DFT results

KTiPSe5 (space group C2/m, #12) was studied in hybrid DFT (HSE06), where its theoretical minimum vertical gap between the valence and conduction bands equals 1.76 eV.

Within hybrid DFT (HSE06), LuAcS3 (space group Pnma, #62) is found to have a theoretical minimum vertical gap between the valence and conduction bands of 1.50 eV.

Within hybrid DFT (HSE06), Ra2YInO5 (space group Ima2) is found to have a theoretical minimum vertical gap between the valence and conduction bands of 3.14 eV.

MgBe2F6 (space group C2, #5) was studied in hybrid DFT (HSE06), where its theoretical minimum vertical gap between the valence and conduction bands equals 9.66 eV and its ρ_calc equals 2.07 g cm⁻³.